crystal; space group; functional; result
CoPd12Sn3; P4/mmm; DFT-r2SCAN; "energy above the convex hull 27 meV/atom; E_coh 4.34 eV atom⁻¹; density of states at the Fermi level 0.46 per eV per atom; γ_band 17.3 mJ/(mol K²); calculated density 11.26 g/cm3; ΔEf with SOC -0.355 eV atom⁻¹"
Fe6PdPt3; P21/m; DFT-r2SCAN; "energy above the convex hull 61 meV/atom; E_coh 5.10 eV atom⁻¹; density of states at the Fermi level 0.53 per eV per atom; γ_band 12.5 mJ/(mol K²); calculated density 12.5 g/cm3; ΔEf with SOC -0.180 eV atom⁻¹"
MgZr₄C₂Bi; P-6m2; DFT-r2SCAN; "energy above the convex hull 78 meV/atom; E_coh 5.89 eV atom⁻¹; density of states at the Fermi level 0.52 per eV per atom; γ_band 9.84 mJ/(mol K²); calculated density 6.79 g/cm3; ΔEf with SOC -0.632 eV atom⁻¹"
FePd3Zn2; P4/mmm; DFT-r2SCAN; "energy above the convex hull 22 meV/atom; E_coh 3.74 eV atom⁻¹; density of states at the Fermi level 0.45 per eV per atom; γ_band 6.36 mJ/(mol K²); calculated density 10.09 g/cm3"